Q: What does r²SCAN+rVV10 give for P63/mmc K3P(0001) on R-3c Al2O3(0001)?
A: The work of interfacial separation is 1.22 J/m^2, the shortest distance across the interface is 2.42 Å and the interfacial dipole energy is -1.48 eV.

Q: What does r²SCAN+rVV10 give for Pnnm PtO2(110) on P-4m2 HgCdTe2(001) [zincblende (100)]?
A: The work of interfacial separation is 1.47 J/m^2, the shortest distance across the interface is 2.04 Å and the interfacial dipole energy is 2.47 eV.

Q: What does r²SCAN+rVV10 give for an YGa2(10-11)/KTaO3(110) junction (remark: this method failed a lab check: work of separation)?
A: The work of interfacial separation is 1.49 J/m^2.

Q: What does r²SCAN+rVV10 give for a Rh(110)/Dy2O3(110) junction (remark: this method failed a lab check: work of separation)?
A: The work of interfacial separation is 2.24 J/m^2.

Q: What does r²SCAN+rVV10 give for Fm-3m Al(111) on R-3m Sb(0001)?
A: The work of interfacial separation is 0.701 J/m^2, the shortest distance across the interface is 2.78 Å and the Φ(Al) − Φ(Sb) is -0.144 eV.

Task: estimate the r²SCAN+rVV10 result for a ZnSe(100)/Ag2ZnSnS4(001) junction.
Answer: work of interfacial separation 1.08 J/m^2, shortest distance across the interface 2.44 Å and interfacial dipole energy 1.05 eV

Task: estimate the r²SCAN+rVV10 result for TiN(001) on Sn-ended Zr2SnC(0001) (211 MAX structure).
Answer: work of separation (WoS) 1.87 J/m^2, effective work of adhesion min(W_sep, 2γ_metal) 1.87 J/m^2, contact angle 87.3 deg and interfacial separation 2.92 Å

Task: estimate the r²SCAN+rVV10 result for a MoSi2(001)/BaSrTi2O6(100) [perovskite (110)] junction (remark: this method failed a lab check: work of separation).
Answer: work of interfacial separation 1.68 J/m^2

Task: estimate the r²SCAN+rVV10 result for P-3m1 La2O2Se(01-11) on Amm2 BaTiO3(100).
Answer: work of interfacial separation 1.53 J/m^2, shortest distance across the interface 1.95 Å and interfacial dipole energy -0.793 eV

Q: What does r²SCAN+rVV10 give for a Nb3Si2(110)/BaZnF4(010) junction (remark: this method failed a lab check: work of separation)?
A: The work of interfacial separation is 0.607 J/m^2.

Task: estimate the r²SCAN+rVV10 result for a BAs(111)B/BaZnOS(110) junction.
Answer: work of interfacial separation 2.62 J/m^2, shortest distance across the interface 1.35 Å and interfacial dipole energy 1.94 eV

Task: estimate the r²SCAN+rVV10 result for a RbHoS2(11-20)/SrTiO3(100) junction.
Answer: work of interfacial separation 0.975 J/m^2, shortest distance across the interface 2.23 Å and interfacial dipole energy -0.337 eV

Q: What does r²SCAN+rVV10 give for a Nb5Se4(110)/Zr2N2S(10-10) junction (remark: this method failed a lab check: work of separation)?
A: The work of interfacial separation is 0.73 J/m^2.

Task: estimate the r²SCAN+rVV10 result for a BaBiO3(10-1)/SrBiO3(10-1) junction.
Answer: work of interfacial separation 1.77 J/m^2, shortest distance across the interface 2.12 Å and interfacial dipole energy 0.317 eV

Task: estimate the r²SCAN+rVV10 result for a Ru5Si3(010)/HfSiS(001) junction.
Answer: work of interfacial separation 1.37 J/m^2, shortest distance across the interface 2.28 Å and Φ(Ru5Si3) − Φ(HfSiS) 0.03 eV

Q: What does r²SCAN+rVV10 give for Ta2C(0001) (anti-CdI2 structure) covered by Ta(110)?
A: The work of separation (WoS) is 5.80 J/m^2, the effective work of adhesion min(W_sep, 2γ_metal) is 5.72 J/m^2, the contact angle is 0 deg and the interfacial separation is 2.43 Å.

Q: What does r²SCAN+rVV10 give for a MnAs(10-10)/Si3Ge(112) [diamond structure (110)] junction (remark: this method failed a lab check: work of separation)?
A: The work of interfacial separation is 2.25 J/m^2.

Task: estimate the r²SCAN+rVV10 result for R-3m B6O(01-12) on Pna21 MgSiN2(010).
Answer: work of interfacial separation 4.14 J/m^2, shortest distance across the interface 1.53 Å and interfacial dipole energy 1.54 eV

Q: What does r²SCAN+rVV10 give for Fm-3m Li2S(110) on F-43m InSb(110)?
A: The work of interfacial separation is 0.258 J/m^2, the shortest distance across the interface is 2.76 Å and the interfacial dipole energy is -0.438 eV.

Q: What does r²SCAN+rVV10 give for a TiSb2(110)/Fe(100) junction?
A: The work of interfacial separation is 2.43 J/m^2, the shortest distance across the interface is 2.42 Å and the Φ(TiSb2) − Φ(Fe) is 0.79 eV.

Q: What does r²SCAN+rVV10 give for a V3Sn(110)/monoclinic HfO2(10-1) junction (remark: this method failed a lab check: work of separation)?
A: The work of interfacial separation is 3.25 J/m^2.

Q: What does r²SCAN+rVV10 give for Pm-3m ScAl3(100) on P4/nmm BaHfN2(001), fit 2 (remark: this method failed a lab check: work of separation)?
A: The work of interfacial separation is 0.582 J/m^2.

Q: What does r²SCAN+rVV10 give for Pm-3m VTc(110) on P2/c ScTaO4(110) (remark: this method failed a lab check: work of separation)?
A: The work of interfacial separation is 1.92 J/m^2.

Q: What does r²SCAN+rVV10 give for I41/a BaMoO4(101) on P42/mnm MgF2(101)?
A: The work of interfacial separation is 0.61 J/m^2, the shortest distance across the interface is 2.14 Å and the interfacial dipole energy is -2.38 eV.